{"formula": "MnPd(110) (P4/mmm)/ZrTe(10-11) (P-6m2)", "xc": "r2SCAN+rVV10", "smallest cross-interface atomic separation [Å]": 2.60}
{"formula": "LuRh2(110) (Fd-3m)/LaSb5O12(10-14) (R-3m)", "xc": "r2SCAN+rVV10", "smallest cross-interface atomic separation [Å]": 2.01}
{"formula": "Hf(10-10) (P6_3/mmc)/Ba2ZrS4(001) (I4/mmm)", "xc": "r2SCAN+rVV10", "smallest cross-interface atomic separation [Å]": 2.43, "interface dipole [eV]": 1.42}
{"formula": "TiTe2(0001) (P-3m1)/MgS(100) (Fm-3m)", "xc": "r2SCAN+rVV10", "smallest cross-interface atomic separation [Å]": 3.55, "interface dipole [eV]": 0.0871}
{"formula": "Cu3TaS4(110) (P-43m)/CaNb2O6(010) (Pbcn)", "xc": "r2SCAN+rVV10", "smallest cross-interface atomic separation [Å]": 1.91}
{"formula": "Co2AlSi2(0001) (P-3m1)/AgGaS2(101) (I-42d)", "xc": "r2SCAN+rVV10", "smallest cross-interface atomic separation [Å]": 2.22, "interface dipole [eV]": 0.43}
{"formula": "YB4(100) (P4/mbm)/PbBi2S4(100) (Pnma)", "xc": "r2SCAN+rVV10", "smallest cross-interface atomic separation [Å]": 1.82}
{"formula": "Ti5Si3(10-10) (P6_3/mcm)/CdP2(100) (Pna2_1)", "xc": "r2SCAN+rVV10", "smallest cross-interface atomic separation [Å]": 2.33, "interface dipole [eV]": 0.05}
{"formula": "RuAl(111) (Pm-3m)/Bi2Se3(0001) (R-3m)", "xc": "r2SCAN+rVV10", "smallest cross-interface atomic separation [Å]": 2.48, "interface dipole [eV]": -0.82}
{"formula": "Sm(0001) (P6_3/mmc)/HfO2(111) (Fm-3m)", "xc": "r2SCAN+rVV10", "smallest cross-interface atomic separation [Å]": 2.30, "interface dipole [eV]": -0.0215}
{"formula": "YSi2(001) (I4_1/amd)/GaSb(100) (F-43m)", "xc": "r2SCAN+rVV10", "smallest cross-interface atomic separation [Å]": 2.51}
{"formula": "LaSn3(100) (Pm-3m)/PbSb2O6(10-12) (P-31m)", "xc": "r2SCAN+rVV10", "smallest cross-interface atomic separation [Å]": 2.11, "interface dipole [eV]": -0.944}
{"formula": "SiO2(100) (I-42d)/ZrO2(110) (Pca2_1), coincidence cell 2", "xc": "r2SCAN+rVV10", "smallest cross-interface atomic separation [Å]": 1.62}
{"formula": "TaAs(001) (I4_1md)/Mo5Si3(100) (I4/mcm)", "xc": "r2SCAN+rVV10", "smallest cross-interface atomic separation [Å]": 2.55, "contact potential difference (CPD) [eV]": 0.152}
{"formula": "YGe3(010) (Cmcm)/Ta(110) (Im-3m)", "xc": "r2SCAN+rVV10", "smallest cross-interface atomic separation [Å]": 2.65}
{"formula": "P-4m2 Si3Ge(110) [diamond structure (100)] on P-3m1 CaMg2Sb2(0001)", "xc": "r2SCAN+rVV10", "smallest cross-interface atomic separation [Å]": 2.52, "interface dipole [eV]": 1.17}
{"formula": "I-42d SiO2(101) on R-3c Ga2O3(0001)", "xc": "r2SCAN+rVV10", "smallest cross-interface atomic separation [Å]": 1.63}
{"formula": "P-3m1 Sb2Te(0001) on R3m MoS2(0001)", "xc": "r2SCAN+rVV10", "smallest cross-interface atomic separation [Å]": 3.43, "interface dipole [eV]": -0.57}
{"formula": "ScPd3(100) (Pm-3m)/PrScO3(101) (Pnma), coincidence cell 3", "xc": "r2SCAN+rVV10", "smallest cross-interface atomic separation [Å]": 2.13, "interface dipole [eV]": 2.30}
{"formula": "ZrSi2(001) (Cmcm)/ZnPtF6(01-12) (R-3)", "xc": "r2SCAN+rVV10", "smallest cross-interface atomic separation [Å]": 1.60, "interface dipole [eV]": -3.27}
{"formula": "Cmcm ZrTe5(010) on Immm Sr2PdO3(001)", "xc": "r2SCAN+rVV10", "smallest cross-interface atomic separation [Å]": 3.18, "interface dipole [eV]": 1.60}
{"formula": "Cu(110) (Fm-3m)/K2Se(110) (Fm-3m), coincidence cell 3", "xc": "r2SCAN+rVV10", "smallest cross-interface atomic separation [Å]": 2.54, "interface dipole [eV]": 2.47}
{"formula": "ZrTe3(001) (P2_1/m)/Ba2CaWO6(110) (I4/m)", "xc": "r2SCAN+rVV10", "smallest cross-interface atomic separation [Å]": 2.23, "interface dipole [eV]": 1.72}
{"formula": "MgO(100) (Fm-3m)/C(111) (Fd-3m)", "xc": "r2SCAN+rVV10", "smallest cross-interface atomic separation [Å]": 1.48}